DFT results

DFT-r2SCAN predicts that Sc2Se3 in Fddd, No. 70 has a unit-cell volume of 1939 Å³, a number of atoms in the cell of 80 and a volume per atom of 24.24 Å³.
r2SCAN+rVV10 gives CuSe in Cmcm a unit-cell volume (Z = 12) of 463.9 Å³ and a volume per atom of 19.33 Å³.
PET-OMAD-S (machine-learned potential) predicts that Zn3PdPt2Zr3 in P-62m, No. 189 has a unit-cell volume (9 atoms) of 152.0 Å³.
DFT-r2SCAN predicts that Ba3NAs in Pm-3m, No. 221 has a unit-cell volume of 158.5 Å³ and a number of formula units Z of 1.